- Ti3Zn3O (space group Fd-3m): r2SCAN, harmonic maximum phonon wavenumber at the r2SCAN level 497 cm^-1, r2SCAN minimum phonon frequency ω_min over cell-doubling modes (< 0 if imaginary) 82 cm^-1, ratio of upper to lower edge energy of the lowest-energy phonon gap with the r2SCAN meta-GGA (taken as 1 if gapless) 1.48, harmonic ρc_v(298 K) from r2SCAN 2.784 MJ/(m³·K)